{"compound": "MgGa4O7", "space_group": "C2/c, #15", "method": "r2SCAN meta-GGA", "mean onsite force constant of the magnesium atoms [N/m]": 167, "mean onsite force constant of the gallium atoms [N/m]": 375, "mean onsite force constant of the oxygen atoms [N/m]": 264}
{"compound": "La2Mo2O7", "space_group": "I41/a", "method": "r²SCAN+U", "mean onsite force constant of the lanthanum atoms [N/m]": 198, "mean onsite force constant of the molybdenum atoms [N/m]": 373, "mean onsite force constant of the oxygen atoms [N/m]": 168}
{"compound": "AgZn2AlS4", "space_group": "I-42m, #121", "method": "r2SCAN meta-GGA", "mean onsite force constant of the silver atoms [N/m]": 56, "mean onsite force constant of the zinc atoms [N/m]": 101, "mean onsite force constant of the aluminum atoms [N/m]": 209, "mean onsite force constant of the sulfur atoms [N/m]": 156}
{"compound": "BaPH", "space_group": "R3m", "method": "r2SCAN meta-GGA", "mean onsite force constant of the barium atoms [N/m]": 60, "mean onsite force constant of the phosphorus atoms [N/m]": 140, "mean onsite force constant of the hydrogen atoms [N/m]": 104}
{"compound": "La2NI3", "space_group": "C2/m, #12", "method": "r²SCAN+rVV10", "mean onsite force constant of the lanthanum atoms [N/m]": 141, "mean onsite force constant of the nitrogen atoms [N/m]": 115, "mean onsite force constant of the iodine atoms [N/m]": 58}
{"compound": "cubic perovskite TlCoF3", "method": "r²SCAN+U", "mean onsite force constant of the thallium atoms [N/m]": 44, "mean onsite force constant of the cobalt atoms [N/m]": 173, "mean onsite force constant of the fluorine atoms [N/m]": 73}
{"compound": "Sr3Lu4O9", "space_group": "R3, #146", "method": "r2SCAN meta-GGA", "mean onsite force constant of the strontium atoms [N/m]": 115, "mean onsite force constant of the lutetium atoms [N/m]": 274, "mean onsite force constant of the oxygen atoms [N/m]": 153}
{"compound": "Sr6Ru3O14", "space_group": "P3, #143", "method": "r2SCAN meta-GGA", "mean onsite force constant of the strontium atoms [N/m]": 117, "mean onsite force constant of the ruthenium atoms [N/m]": 558, "mean onsite force constant of the oxygen atoms [N/m]": 172}
{"compound": "LiBaBO3", "space_group": "P2_1/c, #14", "method": "r2SCAN meta-GGA", "mean onsite force constant of the lithium atoms [N/m]": 75, "mean onsite force constant of the barium atoms [N/m]": 108, "mean onsite force constant of the boron atoms [N/m]": 614, "mean onsite force constant of the oxygen atoms [N/m]": 282}
{"compound": "Zr2TiS6", "space_group": "C2/m, #12", "method": "r²SCAN+rVV10", "mean onsite force constant of the zirconium atoms [N/m]": 178, "mean onsite force constant of the titanium atoms [N/m]": 128, "mean onsite force constant of the sulfur atoms [N/m]": 129}
{"compound": "GeSb", "space_group": "C2/m, #12", "method": "r²SCAN+rVV10", "mean onsite force constant of the germanium atoms [N/m]": 156, "mean onsite force constant of the antimony atoms [N/m]": 120}
{"compound": "AlOCl", "space_group": "Pmmn, #59", "method": "r²SCAN+rVV10", "mean onsite force constant of the aluminum atoms [N/m]": 283, "mean onsite force constant of the oxygen atoms [N/m]": 286, "mean onsite force constant of the chlorine atoms [N/m]": 119}
{"compound": "NaInSi2O6", "space_group": "C2/c, #15", "method": "r2SCAN meta-GGA", "mean onsite force constant of the sodium atoms [N/m]": 52, "mean onsite force constant of the indium atoms [N/m]": 306, "mean onsite force constant of the silicon atoms [N/m]": 726, "mean onsite force constant of the oxygen atoms [N/m]": 325}
{"compound": "Ba3Te2S", "space_group": "P-3m1, #164", "method": "r²SCAN+rVV10", "mean onsite force constant of the barium atoms [N/m]": 63, "mean onsite force constant of the tellurium atoms [N/m]": 61, "mean onsite force constant of the sulfur atoms [N/m]": 49}
{"compound": "NZP-type CsHf2(PO4)3", "method": "r2SCAN meta-GGA", "mean onsite force constant of the cesium atoms [N/m]": 49, "mean onsite force constant of the hafnium atoms [N/m]": 409, "mean onsite force constant of the phosphorus atoms [N/m]": 1019, "mean onsite force constant of the oxygen atoms [N/m]": 353}
{"compound": "PbSnTe2", "space_group": "R3m", "method": "r²SCAN+rVV10", "mean onsite force constant of the lead atoms [N/m]": 52, "mean onsite force constant of the tin atoms [N/m]": 54, "mean onsite force constant of the tellurium atoms [N/m]": 60}